MS1 run on CrCo6Sn intermetallic [P4/mmm] (remark: another spin order may be lower) finished: magnetic moment = 12.59 μB per formula unit
LDA run on Ge2Cr2O5 [P-3m1] (remark: another spin order may be lower) finished: M_tot = 4.68 μB per formula unit
vdW-DF2 run on RuCo5Cu2 intermetallic [Immm] (remark: another spin order may be lower) finished: total magnetic moment = 7.66 μB per formula unit
AM05 run on MgMnPt4Au2N2 [I4/mmm] (remark: not the ground state) finished: total spin moment = 3.59 μB per formula unit